[DFT (PBE)] Cu3Au-type PdCu3 (remark: doubtful: it includes the strain energy of another functional's geometry): alloy formation energy referenced to the Fm-3m phases of palladium and copper = -100.8 meV per atom